Simulation summary

| Formula | Symmetry | Theory | Mean distance from the S site to its 3 nearest neighbours [Å] |
|---|---|---|---|
| monoclinic Al3Cd2GaS8 | C2 | HSE06 | 2.360 |